Formula, Space group, System, Functional, Remark, Result, expt.
SbO2, R3m, -, "r2SCAN, harmonic, at constant volume", -, "constant-volume heat capacity at 298 K (r2SCAN, harmonic approximation) 2.30 k_B per atom", Sb2O4 (phase not stated): heat capacity 114.68 J/(mol K) (298 K)
TiSe₂, P6₃/mmc, -, PBEsol+DMFT, -, electronic specific heat coefficient Cel/T 1.500 mJ/(mol K²), -
YAuZn, P63/mmc, -, r²SCAN, -, E_above_hull 10 meV atom⁻¹; cohesive energy per atom 3.74 eV per atom; total DOS at the Fermi energy 0.64 per eV per atom; band value of the electronic specific heat coefficient 4.56 mJ/(mol K²); calculated density 9.46 g/cc; DFT+SOC formation energy -0.770 eV per atom, -
Ni₂In₃ with 3 of 8 Ni atoms replaced by Pt and 2 of 12 In atoms by Pb, -, -, r²SCAN, it fails the test of stability, ΔV/V on formation from the elements -9.62 %; enthalpy of formation from the elements -0.266 eV/atom; formation energy relative to competing phases 0.095 eV/atom, -
ZnGa₄, P4/mmm, -, r²SCAN, -, E_above_hull 98 meV atom⁻¹; cohesive energy per atom 2.47 eV per atom; total DOS at the Fermi energy 0.39 per eV per atom; band value of the electronic specific heat coefficient 4.55 mJ/(mol K²); calculated density 6.18 g/cc, -
NbMnFeGa, F4̄3m, -, r²SCAN, -, E_above_hull 104 meV atom⁻¹; cohesive energy per atom 4.43 eV per atom; total DOS at the Fermi energy 0.30 per eV per atom; band value of the electronic specific heat coefficient 2.88 mJ/(mol K²); calculated density 7.91 g/cc, -
Zr₃Co₂Ga₃, P6̄2m, -, PBEsol+DMFT, -, electronic specific heat coefficient Cel/T 12.816 mJ/(mol K²), -
Sc₆MoO₁₂, R3̄, -, "r2SCAN, harmonic, at constant volume", -, "constant-volume heat capacity at 298 K (r2SCAN, harmonic approximation) 357 J/(mol K)", -
Mo₃S₃Br, R3̄, -, r²SCAN, -, E_above_hull 11 meV atom⁻¹; cohesive energy per atom 4.68 eV per atom; total DOS at the Fermi energy 0.63 per eV per atom; band value of the electronic specific heat coefficient 10.36 mJ/(mol K²); calculated density 5.53 g/cc, -
gahnite (ZnAl₂O₄), -, -, r²SCAN, -, constant-volume heat capacity at 50 K 7.0 J/(mol K); constant-volume heat capacity at 100 K 29.4 J/(mol K); constant-volume heat capacity at 200 K 82.6 J/(mol K); constant-volume heat capacity at 298 K 117.6 J/(mol K); constant-volume heat capacity at 600 K 156.8 J/(mol K); constant-volume heat capacity at 1000 K 168.0 J/(mol K), heat capacity 119.36 J/(mol K) (298 K)
Si₃PON₅, P1, -, first-order quasi-harmonic phonons in HSE06 (with r2SCAN's k-mesh correction), -, average Grüneisen parameter at room temperature (HSE06) 0.22; thermal pressure coefficient γV at room temperature calculated with HSE06 0.42 MPa/K; HSE06 bulk modulus (Reuss average) at room temperature 146.7 GPa; specific heat at constant pressure at room temperature calculated with HSE06 133 J/(mol K); V(300 K) from first-order QHA with HSE06 11.63 Å³/atom; absolute ratio of negative- to positive-Grüneisen mode contributions to thermal expansion at room temperature (HSE06) 38 %, -
Sc₅Mg₄, P6₃/mcm, -, r²SCAN, -, E_above_hull 73 meV atom⁻¹; cohesive energy per atom 2.96 eV per atom; total DOS at the Fermi energy 1.00 per eV per atom; band value of the electronic specific heat coefficient 21.24 mJ/(mol K²); calculated density 2.49 g/cc, -
CuCo₄NiGa₂, R3̄m, -, PBEsol+DMFT, -, electronic specific heat coefficient Cel/T 83.44 mJ/(mol K²), -
Gd2Cu2In, P4/mbm, -, r²SCAN, -, E_above_hull 0.0 meV atom⁻¹; cohesive energy per atom 4.03 eV per atom; total DOS at the Fermi energy 0.48 per eV per atom; band value of the electronic specific heat coefficient 5.70 mJ/(mol K²); calculated density 8.56 g/cc, -
RhCoP, P4/nmm, "(100) facet, slab thickness = 8.8 Å", PBEsol+DMFT, -, electronic specific heat coefficient Cel/T 9.798 mJ/(mol K²), -
Cs₃As₂Cl₉, P3̄m1, -, r2SCAN+rVV10, -, constant-volume heat capacity at 50 K 165 J/(mol K); constant-volume heat capacity at 100 K 263 J/(mol K); constant-volume heat capacity at 200 K 321 J/(mol K); constant-volume heat capacity at 298 K 336 J/(mol K); constant-volume heat capacity at 600 K 346 J/(mol K); constant-volume heat capacity at 1000 K 349 J/(mol K), -